Simulation summary

r2SCAN meta-GGA run on Nd3ZnAlO7 [P63, no. 173] finished: formation energy from the elements = -3.2 eV atom⁻¹
r2SCAN+U run on NiSc2NpO8 [C2/m] finished: formation energy relative to the convex hull = 144 meV/atom, theoretical density = 5.89 g/cc